orthorhombic CrSeI (space group No. 59) by r2SCAN+rVV10 fit to orders, Monte Carlo -> Curie temperature by the fit to orders 224 K